Calculations on tin sesquiselenide (Sn₂Se₃) (space group Pnma) (temperature: 300) with derived from AMSET without the carriers' screening of phonons (r2SCAN's bands fitted to HSE06's, with spin-orbit coupling), and from the phonons' Boltzmann equation (r2SCAN+rVV10) yield a peak figure of merit with electrons at 600 K for the lattice scaled from 300 K of 0.98. With derived from AMSET without the carriers' screening of phonons (r2SCAN's bands fitted to HSE06's, with spin-orbit coupling), and from the phonons' Boltzmann equation (r2SCAN), we obtain for Cu₂SiS₃ (space group Cmc2₁) a peak figure of merit with electrons at 600 K for the lattice scaled from 300 K of 0.365.